Simulation summary

We ran r2SCAN meta-GGA on LaSbSiO$_{6}$ [P312, #149] (temperature: 300, grain: 20) and found that its lattice contribution to the c-axis thermal conductivity at 300 K from Boltzmann transport theory at the r2SCAN level is 8.04 W/(m K).